formula & method & remark & binding energy [meV/Å²] & spacing [Å] & interface dipole [eV] \\
\hline
GaSe on MgAl2S4 & r2SCAN+rVV10 & - & 12.06 & 3.617 & 0.047 \\
vertical PtSeS/PdSe2 heterostructure of monolayers & r2SCAN+rVV10 & - & 15.78 & 3.165 & 0.20 \\
Bi2Te2Se on GaS & r2SCAN+rVV10 & - & 13.0 & 3.55 & 0.0132 \\
vertical phosphorene/HfNI heterostructure of monolayers & r2SCAN+rVV10 & - & 17.1 & 3.64 & 0.125 \\
vertical PtSeS/PtTeSe heterostructure of monolayers & r2SCAN+rVV10 & - & 15.46 & 3.267 & 0.081 \\
PtSSe on MoTe2 & r2SCAN+rVV10 & - & 15.86 & 3.687 & 0.091 \\
vertical In2Se3-tet/PtSSe heterostructure of monolayers & r2SCAN+rVV10 & - & 13.03 & 3.519 & -0.04 \\
WTeSe on MoTe2 & r2SCAN+rVV10 & - & 17.37 & 3.695 & 0.057 \\
vertical WSTe/PtS2 heterostructure of monolayers & r2SCAN+rVV10 & unreliable, as it has next to no gap & 16.75 & 3.615 & -0.227 \\
vertical SnS/In2Se3-oct heterostructure of monolayers & r2SCAN+rVV10 & unreliable, as it has next to no gap & 17.67 & 3.298 & -0.738 \\
vertical PdSe2/ZrS2 heterostructure of monolayers & r2SCAN+rVV10 & - & 14.11 & 3.212 & -0.146 \\
vertical GaS/BiTeBr heterostructure of monolayers & r2SCAN+rVV10 & - & 10.8 & 3.45 & -0.0202 \\